DFT results

crystal	symmetry	method	remark	result
LiNbO3-type MgTiO₃	-	PBEsol+DMFT	-	largest long-lived d-shell local moment in the paramagnetic state 0.010 μ_B; max. d-shell μ_inst 1.173 μ_B
La₄Ag₃	I4/mmm	DFT-r2SCAN	-	density of electronic states at εF 0.80 per eV per atom
Ca₃Mn₂O₇	Cmc2₁	DFT-r2SCAN	-	average spin moment per Mn atom including induced moments 2.93 μ_B
CoGe2	Cmce	DFT-r2SCAN	-	αV/3 at 300 K 12.7 10⁻⁶/K; mean coefficient of linear thermal expansion from 300 to 1000 K 13.5 10⁻⁶/K; αL (full QHA, 300 K) 13.6 10⁻⁶/K; thermal expansivity due to electrons 0.2 10⁻⁶/K; thermodynamic Gruneisen parameter (300 K) 1.93; (∂P/∂T)_V at 300 K 5.3 MPa/K
LiC₆O₅N₂H₅	P2₁/m	r²SCAN+D4	-	total magnetic moment per atom 0.00 μ_B/atom
Ba2Ni2Ag	Immm	DFT-r2SCAN	-	volume-specific absorption cross-section σ_abs/V of a small sphere in H₂O (400–700 nm) 19 μm²/μm³; volume-specific absorption cross-section σ_abs/V of a small sphere in H₂O (700–1350 nm) 6.1 μm²/μm³
YAu₃Si₂	C2/m	DFT-r2SCAN	-	ΔHf -0.51 eV per atom
Li₃AuZnAlAs₃	C222₁	DFT-r2SCAN	-	G-modulus 43 GPa; Young modulus 106 GPa
RbHoP4O12	P21/c	DFT-HSE06	4f levels left out	calculated direct band gap 7.59 eV
GdRuGa₃	Pm-3m	DFT-r2SCAN	metallic, and in good metals electrons carry most of the heat	B/G ratio 1.81; speed of longitudinal sound waves 4.83 km s⁻¹; shear sound velocity 2.72 km s⁻¹; average acoustic velocity 3.03 km s⁻¹; ΘD 347 K; minimum phonon thermal conductivity 0.85 W m⁻¹ K⁻¹
ScCu₄ZnAl₂	P4/mmm	MACE-MPA-0 (machine-learned potential)	-	ΔHf -0.25 eV per atom
Os₄GaGe₃	R3	r²SCAN+rVV10	-	density ρ 15.16 g/cm3; decomposition energy (negative if stable) 169 meV atom⁻¹; energy of cohesion 6.12 eV per atom; DOS(EF) 0.46 per eV per atom